Li2HgSnSeTe3 [Cm] by PBEsol => mean distance from the Li site to its 4 nearest neighbours 2.653 Å